1. Bi1 Ga1 In2 Sb2 (space group Imm2): DFT (LDA) cell volume V (12 atoms) 396.9 Å³